Computed values

Calculations on Ga8AuAg3Ti4 (space group No. 139) with PBEsol yield a unit cell volume of 498.4 Å³, a number of atoms in the cell of 32 and a volume per atom of 15.57 Å³. With PET-MAD-S 1.6 (machine-learned potential), we obtain for Sc3Au2Ga4 (space group C2/m) a unit cell volume (18 atoms) of 329.0 Å³. Calculations on BiPb2NbO6 (space group Amm2) with LDA yield a unit cell volume of 319.8 Å³ and a number of formula units Z of 2. Calculations on ZrCuSi2 (space group P4/nmm) with PBEsol yield a unit cell volume of 121.1 Å³ and a number of atoms in the cell of 8. With PBEsol, we obtain for hexagonal TaSi2 a unit cell volume (Z = 3) of 128.8 Å³ and a volume per atom of 14.31 Å³. With r2SCAN, we obtain for Al2PSb (space group No. 160) a unit cell volume (hexagonal axes) of 297.1 Å³ and a number of atoms in the cell of 12. Calculations on Zn4(P2S6)3 (space group C2/m) with r²SCAN+rVV10 yield a unit cell volume of 1253 Å³ and a number of formula units Z of 2. Calculations on Rb2SiF2Cl4 (space group No. 12) with r2SCAN yield a unit cell volume of 450.5 Å³ and a number of formula units Z of 2. Calculations on Sc4C3 (space group No. 220) with r²SCAN-L yield a unit cell volume (28 atoms) of 373.0 Å³ and a volume per atom of 13.32 Å³. Calculations on MgSb2 (space group No. 33) with MACE-MPA-0 (machine-learned potential) yield a unit cell volume (Z = 4) of 433.8 Å³. Calculations on V9InSn2 (space group P-3c1) with PBEsol yield a unit cell volume of 353.8 Å³ and a number of atoms in the cell of 24. Calculations on Pt (space group Fm-3m) with MEAM (force field) yield a unit cell volume (4 atoms) of 60.12 Å³. With PET-OMat-S (machine-learned potential), we obtain for ZnNi4O5 (space group No. 71) (remark: not the ground state) a unit cell volume of 191.6 Å³ and a number of atoms in the cell of 20. With GFN1-xTB (tight binding), we obtain for AlGaP2 (space group No. 156) a unit cell volume of 87.72 Å³, a number of formula units Z of 1 and a volume per atom of 21.93 Å³. With r2SCAN, we obtain for RaN6 (space group No. 97) a unit cell volume of 257.6 Å³, a number of formula units Z of 2 and a volume per atom of 18.40 Å³. Calculations on SnCaF6 (space group No. 225) with r²SCAN+rVV10 yield a unit cell volume of 593.0 Å³ and a number of atoms in the cell of 32. Calculations on InRh (space group No. 166) with LDA yield a unit cell volume (hexagonal axes) of 94.45 Å³ and a number of formula units Z of 3. Calculations on OsAsP (space group Pmn21) with vdW-DF3-opt2 yield a unit cell volume of 95.94 Å³ and a number of atoms in the cell of 6. With r2SCAN, we obtain for rock-salt SnSe (space group Fm-3m) a unit cell volume of 218.4 Å³, a number of atoms in the cell of 8 and a volume per atom of 27.30 Å³. With PBEsol, we obtain for SnSi3 (space group No. 160) a unit cell volume (hexagonal axes) of 559.8 Å³ and a number of atoms in the cell of 24. With r2SCAN, we obtain for Ti3AlO6 (space group No. 14) a unit cell volume (Z = 8) of 791.2 Å³ and a volume per atom of 9.890 Å³. Calculations on GaIn3NAs3 (space group No. 160) with r2SCAN yield a unit cell volume (hexagonal axes) of 579.6 Å³ and a number of formula units Z of 3. With PBE, we obtain for FePdAs (space group P-62m) a unit cell volume (Z = 3) of 137.7 Å³ and a volume per atom of 15.30 Å³. With TM, we obtain for MoNb2Ta3 (space group No. 65) a unit cell volume of 208.9 Å³ and a number of atoms in the cell of 12.